According to DFT-r2SCAN, Mg₂Ir₂B (space group Cmmm, no. 65) has a quadrupole coupling size (B) of 2.09 MHz and a highest NQR line (B) of 1.06 MHz.

At the DFT-r2SCAN level, KBaYB₆O₁₂ (space group R3, no. 146) shows a quadrupole coupling size (Ba) of 41.3 MHz, a highest NQR line (Ba) of 20.7 MHz, a field gradient Vzz (Y) of -6.71 ×10²¹ V/m² and a field gradient's asymmetry (Y) of 0.00.

According to DFT-r2SCAN, A15 V₃Ga (space group Pm3̄n, no. 223) has a quadrupole coupling size (Ga) of 4.32 MHz and a highest NQR line (Ga) of 2.16 MHz.

At the DFT-r2SCAN level, RbNiNpS₄ (space group P2₁/m, no. 11) shows a quadrupole coupling size (Ni) of 22.6 MHz and a highest NQR line (Ni) of 12.4 MHz.

According to DFT-r2SCAN, Cu₂HfTe₂S (space group C2/m, no. 12) has a quadrupole coupling size (S) of 13.8 MHz and a highest NQR line (S) of 6.90 MHz.

At the DFT-r2SCAN level, SrAl2Si2 (space group P63/mmc) shows a quadrupole coupling size (Al) of 0.652 MHz, a highest NQR line (Al) of 0.196 MHz, a field gradient Vzz (Si) of -0.04 ×10²¹ V/m² and a field gradient's asymmetry (Si) of 0.00.

According to DFT-r2SCAN, Zr2CoGe (space group Pmn21) has a quadrupole coupling size (Ge) of 16.5 MHz and a highest NQR line (Ge) of 2.58 MHz.

According to r²SCAN+U, CaMg30NiO32 (space group P4/mmm) has a quadrupole coupling size (Ni) of 3.78 MHz and a highest NQR line (Ni) of 1.89 MHz.

At the DFT-r2SCAN level, BaSr₂Mg₂ (space group P4/mbm, no. 127) shows a quadrupole coupling size (Sr) of 24.1 MHz, a highest NQR line (Sr) of 3.99 MHz, a field gradient Vzz (Mg) of -0.38 ×10²¹ V/m², a field gradient's asymmetry (Mg) of 0.47, a quadrupole coupling size (Mg) of 1.85 MHz and a highest NQR line (Mg) of 0.533 MHz.

At the DFT-r2SCAN level, SrPr₂Sc₂O₇ (space group I4/mmm, no. 139) shows a quadrupole coupling size (Sc) of 17.5 MHz and a highest NQR line (Sc) of 3.74 MHz.

At the DFT-r2SCAN level, CaMgAg2Al2 (space group P-3m1) shows a quadrupole coupling size (Mg) of 2.26 MHz, a highest NQR line (Mg) of 0.677 MHz, a field gradient Vzz (Ag) of 4.96 ×10²¹ V/m², a field gradient's asymmetry (Ag) of 0.00, a field gradient Vzz (Al) of 2.30 ×10²¹ V/m² and a field gradient's asymmetry (Al) of 0.00.

According to r²SCAN+rVV10, KSrAs (space group Pnma, no. 62) has a quadrupole coupling size (Sr) of 23.4 MHz, a highest NQR line (Sr) of 3.84 MHz, a field gradient Vzz (As) of 1.85 ×10²¹ V/m², a field gradient's asymmetry (As) of 0.30, a quadrupole coupling size (As) of 13.9 MHz and a highest NQR line (As) of 7.08 MHz.